Mo7Al6B28 (P6/m)
functional: DFT-r2SCAN
cell volume V: 357.9 Å³
number of formula units Z: 1

NaLi3C2O6 (C2/m)
functional: DFT-PBE
unit cell volume: 276.1 Å³
number of atoms in the cell: 24
volume per atom: 11.51 Å³

HgGeMoBr6 (P-1)
functional: r2SCAN+rVV10
unit cell volume (36 atoms): 1144 Å³

Sc3In2N5 (C2/m)
functional: DFT-PBE
unit cell volume (20 atoms): 242.5 Å³
volume per atom: 12.12 Å³

LiCo4Se4 (Pmm2)
functional: DFT-r2SCAN
volume of the conventional unit cell: 173.2 Å³
number of atoms in the cell: 9

Ti2PdCu2 (Immm)
functional: DFT-r2SCAN
unit cell volume (Z = 2): 141.2 Å³

Cu2AmO2(PO4)2 (C2/m)
functional: DFT-r2SCAN
unit-cell volume: 392.1 Å³
number of formula units Z: 2
volume per atom: 13.07 Å³

RbCuO (Cmcm)
functional: DFT-r2SCAN
cell volume V (Z = 4): 281.9 Å³

SeTe (C2/m)
functional: rev-vdW-DF2
conventional cell volume: 240.2 Å³
number of atoms in the cell: 8

Hg3SnS4 (Pm-3m)
functional: PET-MAD-S 1.6 (machine-learned potential)
unit cell volume: 173.9 Å³
number of formula units Z: 1
volume per atom: 21.74 Å³

KMnTe2 (I-4m2)
functional: DFT-r2SCAN
unit cell volume (8 atoms): 269.2 Å³
volume per atom: 33.65 Å³

Ti2Ge (P-62m)
functional: DFT-r2SCAN
conventional cell volume (Z = 3): 146.2 Å³

Ni2(O3)(SO4) (Pmn21)
functional: r2SCAN+U
cell volume (Z = 2): 206.8 Å³
volume per atom: 10.34 Å³

KAgO2 (P21/c)
functional: DFT-PBEsol
volume of the conventional unit cell (Z = 2): 120.3 Å³

δ′-NbN (P63/mmc)
functional: DFT-PBEsol
unit cell volume: 41.69 Å³
number of formula units Z: 2
volume per atom: 10.42 Å³

SiPN3 (P21)
functional: DFT-r2SCAN
volume of the unit cell (Z = 2): 112.1 Å³

AuCuSn2 (Pnnm)
functional: MACE-MPA-0 (machine-learned potential)
unit cell volume: 173.5 Å³
number of formula units Z: 2

TaSiTe (P4/nmm)
functional: r2SCAN+D3(BJ)
volume of the unit cell: 124.7 Å³
number of formula units Z: 2
volume per atom: 20.79 Å³

TiAg2 (P6/mmm)
functional: PET-OMat-S (machine-learned potential)
unit cell volume (3 atoms): 51.73 Å³

In2Ga2Te3S (Cmcm)
functional: DFT-PBEsol
cell volume: 867.0 Å³
number of atoms in the cell: 32

Sc4CSb2 (I4/mmm)
functional: DFT-PBEsol
volume of the unit cell: 283.7 Å³
number of atoms in the cell: 14
volume per atom: 20.27 Å³

β-MoSi2 (P6222)
functional: MACE-MPA-0 (machine-learned potential)
cell volume: 121.2 Å³
number of formula units Z: 3

HgMn3SeTe3 (P3m1)
functional: DFT-r2SCAN
remark: not the ground state
volume of the unit cell (Z = 1): 250.8 Å³

MnSe2 (Pnnm)
functional: r2SCAN+rVV10
unit cell volume: 131.2 Å³
number of atoms in the cell: 6

SrZrAs (I4/mmm)
functional: r2SCAN+rVV10
unit cell volume: 308.5 Å³
number of formula units Z: 4

CaIn2SiGe (C2/m)
functional: DFT-r2SCAN
volume of the conventional unit cell: 494.5 Å³
number of formula units Z: 4
volume per atom: 24.73 Å³

Hf2CuGa (Amm2)
functional: DFT-r2SCAN
cell volume: 141.4 Å³
number of formula units Z: 2
volume per atom: 17.67 Å³

Fe2Pd3Ag (P4/mmm)
functional: SevenNet-0 (machine-learned potential)
unit-cell volume: 88.32 Å³
number of atoms in the cell: 6

Sc2InAlO6 (R3)
functional: RPBE
cell volume V (hexagonal axes): 351.4 Å³
number of atoms in the cell: 30

Sr2PN3 (Cmce)
functional: r2SCAN+rVV10
cell volume (Z = 8): 685.9 Å³
volume per atom: 14.29 Å³

HfZrC2 (R-3m)
functional: SevenNet-0 (machine-learned potential)
volume of the conventional unit cell (hexagonal axes): 154.4 Å³
number of formula units Z: 3

B3 BeSe
functional: DFT-r2SCAN
cell volume V (Z = 4): 137.5 Å³